Simulation summary

Task: estimate the r²SCAN+SOC result for Cl4F2K2Sn [C2/m, #12].
Answer: valence-band spin-splitting energy 0.00 meV, VB spin-splitting coefficient α 0.00 eV Å, spin splitting of the conduction band 0.00 meV and conduction-band spin-splitting coefficient α 0.00 eV Å

Task: estimate the r2SCAN result for a-Hf0.6La0.21Si0.1Zr0.09O1.895 (remark: a learned potential made the glass).
Answer: low-frequency dielectric constant 18.027

Task: estimate the r²SCAN+rVV10 shifted to the HSE06 gap result for Br2CuSe6 [P-1, #2].
Answer: RI (long-wavelength limit) 2.96, high-frequency dielectric constant 8.78, refractive index at 589 nm 2.94, double refraction at long wavelengths 0.729, birefringence at 589 nm 0.782 and energy at which direct absorption first reaches 1 per micrometre 1.25 eV

Q: What does r²SCAN+U give for MoNi2O6 [P1, #1]?
A: The ρ is 4.52 g/cm^3 and the energy above the lowest-energy combination of other phases is 45 meV/atom.